Na3Y2ScTe6 in C2/m was studied in r2SCAN+rVV10, where its energy above the convex hull equals 5 meV atom⁻¹, its cohesion energy equals 4.13 eV/atom, its ρ_calc equals 4.84 g/cm3 and its formation energy with SOC equals -1.508 eV/atom.

Al2Ir2NbTaLi2 in P-4m2 was studied in DFT (r2SCAN), where its energy above the convex hull equals 0.0 meV atom⁻¹, its cohesion energy equals 5.62 eV/atom, its ρ_calc equals 10.45 g/cm3 and its formation energy with SOC equals -0.753 eV/atom.

CoBaTeO6 in C2 was studied in r2SCAN+U, where its energy above the convex hull equals 3 meV atom⁻¹, its ρ_calc equals 5.38 g/cm3 and its formation energy with SOC equals -1.693 eV/atom.

C8H5F in P2_1 was studied in r2SCAN+rVV10, where its energy above the convex hull equals 353 meV atom⁻¹, its cohesion energy equals 5.28 eV/atom and its ρ_calc equals 1.38 g/cm3.